First-principles data

compound & space group & system & functional & remark & result \\
\hline
AgBaScSe$_{3}$ & P2$_{1}$/m & at T = 300 K & r2SCAN+rVV10 & - & upper cut-off frequency enclosing 50% of the integrated spectral thermal conductivity κ(ω) 28 1/cm; upper cut-off frequency enclosing 90% of the integrated spectral thermal conductivity κ(ω) 118 1/cm \\
ilmenite CdSnO3 & R-3 & +1.5% uniaxial strain along [11-20] & PBEsol & doubtful & mean clamped-ion dielectric constant 5.046; direction-averaged n(0) 2.246 \\
C14H20CoN10O8 & P-1 & - & r2SCAN+rVV10 & - & magnetic polarization J 0.075 T \\
Pt$_{6}$RhRu & C2/m & - & r2SCAN & - & E$_{form}$ 0.0 eV atom⁻¹ \\